Simulation summary

ordered CuTa0.75Nb0.25O3 (space group #5) was studied in r2SCAN+D3(BJ), where its enthalpy of mixing ΔH_mix from the C2/m end members CuNbO3 and CuTaO3 equals 1.482 meV per atom.
Within DFT (PBEsol), YPt2NiB (space group #123) (remark: doubtful: the cell is unstable against strain in DFT) is found to have an elastic constant C11 of 299.6 GPa, an elastic constant C12 of 139.7 GPa, an elastic constant C13 of 125.5 GPa, an elastic constant C33 of 268.4 GPa and an elastic constant C44 of 9.57 GPa.
Within r2SCAN meta-GGA, TbIrSi (space group #62) is found to have a bulk modulus of 151 GPa.
K2ZnP (space group R-3m) was studied in HSE06 hybrid DFT, where its calculated band gap equals 1.8 eV.
The (101) surface of Co2Ni3 (space group I4/mmm) (9.7 Å film) was studied in DFT (PBEsol), where its γ_surf equals 2.8 J m-2.
Within r2SCAN+U, NiHfF6 (space group #148) is found to have an rms atomic displacement of nickel per Cartesian direction at 0 K of 0.040 Å, an rms atomic displacement of hafnium per Cartesian direction at 0 K of 0.031 Å and an rms atomic displacement of fluorine per Cartesian direction at 0 K of 0.066 Å.
Zr2Co2Zn3 (space group #12) was studied in r2SCAN meta-GGA, where its D(E_F) equals 0.53 per eV per atom.
Within r2SCAN meta-GGA, CaAuZnAl2 (space group I4mm) (remark: metallic, and in good metals electrons carry most of the heat) is found to have a K/G of 2.15, a v_l of 4.56 km s⁻¹, a shear-wave speed c_s of 2.45 km s⁻¹, a Debye velocity of 2.73 km s⁻¹, a Debye temperature T_D of 302 K and a minimum lattice thermal conductivity of 0.72 W/mK.